Formula	Symmetry	Case	Method	Remark	Result
Rb$_{4}$Sm$_{3}$BiS$_{8}$	R$\bar{3}$m, no. 166	-	HSE	4f levels left out	calculated band gap E$_{g}$ 3.10 eV
CrPt$_{2}$	Cm, no. 8	-	MACE-MPA-0 (machine-learned potential)	-	formation energy from the elements -0.08 eV per atom
Cu$_{2}$Mn$_{3}$O$_{8}$	C2/m, no. 12	-	HSE	-	largest atomic magnetic moment 2.59 Bohr magnetons; saturation magnetisation μ_0M_s 0.62 T; lowest energy among non-FM spin configurations, referenced to FM -23 meV per magnetic atom
TeSe5	C2	-	r2SCAN+rVV10	-	occupation n_5s per Te atom 1.9; Te 5s-band center vs. VBM (occupied states) -11.00 eV; occupation n_5p per Te atom 3.8; Te 5p-band center vs. VBM (occupied states) -2.93 eV; occupation n_4p per Se atom 4.1; Se 4p-band center vs. VBM (occupied states) -3.31 eV
LaYZn2As2O2	P4mm	1 + 1 superlattice	DD-r2SCANH	-	optical absorption threshold at 10 per micron 3.115 eV; optical reflectivity at a wavelength of 589 nm 27.86 %; real part of the complex refractive index at 589 nm 3.235; 589 nm extinction coefficient 0.036; real part of the complex refractive index at 193 nm 1.392; 193 nm extinction coefficient 2.105
Ba2ZnSnS5	Cmc21	at 300 K	r2SCAN+rVV10	-	lattice thermal conductivity 1.5 W/m-K; k$_{L}$ (no isotope scattering) 1.5 W/m-K; κ$_{L}$ at 100 nm grain size 1.1 W/m-K; lattice contribution to the thermal diffusivity 1.0 mm²/s; C$_{V}$ per unit volume 1.53 MJ/(m³ K); heat-capacity-weighted anharmonic linewidth (% of frequency) 3.4
titanium aluminium carbide 312 MAX phase	-	-	r²SCAN	-	cell volume per atom 12.7 Å³/atom
In$_{6}$GaSn	P$\bar{1}$, no. 2	-	r²SCAN	-	C$_{44}$ 8.4 GPa; C$_{55}$ 28.4 GPa; C$_{66}$ 7.8 GPa; C$_{14}$ 1.2 GPa; C$_{15}$ 5.1 GPa; C$_{16}$ -2.5 GPa
Cs$_{2}$CdSnCl$_{6}$	Fm$\bar{3}$m, no. 225	$\mathrm{S_{Cl}}$ defect, 1 in 18	r2SCAN+D3(BJ)	-	ΔE$_{sub}$ 2.21 eV
β-beryllia	-	$\mathrm{F_{O}}$ defect	HSE	-	transition level (+1/−1) above E$_{v}$ 7.31 eV; transition level (+1/−1) below E$_{c}$ 1.83 eV
Pd5InAl2	I4/mmm	-	r²SCAN	-	crystallographic density D$_{x}$ 9.58 g/cc; E$_{compound}$ − E$_{competing}$ phases 1 meV per atom; DOS(E$_{F}$) 0.37 per eV per atom
TiPtGa$_{2}$	P4/mmm, no. 123	-	r²SCAN	-	occupation n_3d per Ti atom 3.0; occupied Ti 3d band centre relative to E$_{F}$ -1.98 eV; occupation n_5d per Pt atom 8.9; occupied Pt 5d band centre relative to E$_{F}$ -3.85 eV; occupation n_4s per Ga atom 1.1; occupied Ga 4s band centre relative to E$_{F}$ -7.11 eV